Computed values

BEEF-vdW gives rhombohedral indium antimonide (R3̄m) a cell volume (hexagonal axes, 6 atoms) of 180.2 Å³. DFT (PBEsol) gives monoclinic LiFeS₂O₈ (C2/m) a unit cell volume of 275.2 Å³ and a number of formula units Z of 2. DFT (PBEsol) gives ceria (CeO2) (Fm-3m) a unit-cell volume (Z = 4) of 157.3 Å³ and a volume per atom of 13.11 Å³. GAM gives hexagonal WCu₃Al₂ (P6₃/mmc) a volume of the unit cell (12 atoms) of 163.3 Å³. mBEEF gives tetragonal Mg₆CuZn (I4/mmm) a cell volume (16 atoms) of 310.4 Å³. HSE06 hybrid DFT predicts that orthorhombic potassium tetracyanoplatinate (Pccn) has a cell volume (44 atoms) of 927.1 Å³. DFT-LDA predicts that B20 CoSi (P213) has a unit cell volume of 82.92 Å³, a number of formula units Z of 4 and a volume per atom of 10.37 Å³. r2SCAN meta-GGA predicts that TiPtSi (F-43m) has a unit cell volume (Z = 4) of 202.5 Å³ and a volume per atom of 16.87 Å³. PET-MAD-S 1.6+D3(BJ) (machine-learned potential) predicts that tetragonal RbLiCdS₂ (I4̄m2) has a cell volume V (10 atoms) of 236.8 Å³. r2SCAN meta-GGA gives hexagonal Ni₅CuSi₃ (P6₃/mcm) a conventional cell volume (Z = 2) of 194.6 Å³. HSE12+SOC predicts that Ba2PdPtH8 (C2/m) has a unit-cell volume of 343.9 Å³ and a number of atoms in the cell of 24. r2SCAN meta-GGA gives BaAm2Si2S8 (Cc) a cell volume V (52 atoms) of 1292 Å³. DFT (PBEsol) gives TiTaGe (I4/mmm) a cell volume V (12 atoms) of 200.2 Å³ and a volume per atom of 16.68 Å³. r2SCAN+rVV10 predicts that trigonal Li₂TaN₂ (P3̄m1) has a volume of the unit cell of 45.75 Å³ and a number of atoms in the cell of 5. HSE06 hybrid DFT gives rhombohedral Sr₃La₄O₉ (R3) a unit-cell volume (hexagonal axes) of 890.8 Å³ and a number of atoms in the cell of 48. PBEsol+D4 gives Ga3BN4 (P-43m) a unit cell volume (8 atoms) of 77.02 Å³. SevenNet-0 (machine-learned potential) gives tetragonal In₂O₂Te (I4/mmm) a volume of the conventional unit cell of 178.1 Å³ and a number of formula units Z of 2. r2SCAN+rVV10 gives triclinic Ba₂C₂I (P1̄) a unit-cell volume (Z = 2) of 301.2 Å³. PBEsol+SOC predicts that D022 vanadium trialuminide (I4/mmm) has a unit cell volume (8 atoms) of 115.4 Å³. r2SCAN meta-GGA predicts that monoclinic Ag₂HgGeSe₂S₂ (C2) has a volume of the conventional unit cell (Z = 2) of 394.2 Å³. DFT (PBEsol) gives rhombohedral AuNbP₂ (R3̄m) a volume of the unit cell (hexagonal axes) of 193.7 Å³ and a number of atoms in the cell of 12. r2SCAN meta-GGA predicts that HgGa4P4S (R3m) has a unit cell volume (hexagonal axes, Z = 3) of 634.5 Å³. r2SCAN meta-GGA predicts that hexagonal Mg₂InN (P6₃/mmc) has a unit-cell volume (8 atoms) of 135.4 Å³. rVV10 gives ZrSSe (P-3m1) a unit-cell volume (6 atoms) of 147.3 Å³. r2SCAN meta-GGA gives tetragonal BaMgIn₃ (I4̄m2) a conventional cell volume (10 atoms) of 295.1 Å³. r2SCAN meta-GGA gives TaAg3 (P4/mmm) a unit-cell volume of 70.82 Å³ and a number of atoms in the cell of 4. MACE-MPA-0 (machine-learned potential) gives tetragonal K₃Ca₂Cl₇ (I4/mmm) a volume of the unit cell of 777.8 Å³, a number of formula units Z of 2 and a volume per atom of 32.41 Å³. PET-MAD-S 1.6+D3(BJ) (machine-learned potential) predicts that trigonal ZrSnSSe₃ (P3m1) has a conventional cell volume of 151.2 Å³ and a number of formula units Z of 1. DFT (PBEsol) predicts that monoclinic Co₄Ni₃Pd (P2/m) has a unit cell volume (8 atoms) of 88.00 Å³ and a volume per atom of 11.00 Å³. r2SCAN+rVV10 gives monoclinic Na₂Zn₃(SeO₃)₄·2H₂O (C2/c) a cell volume V (Z = 4) of 1363 Å³. r2SCAN+rVV10 gives tetragonal K₂NbO₃F (I4mm) a cell volume of 211.5 Å³, a number of formula units Z of 2 and a volume per atom of 15.11 Å³. DFT-LDA gives Ga3Al (Pm-3m) a volume of the unit cell of 66.55 Å³, a number of formula units Z of 1 and a volume per atom of 16.64 Å³.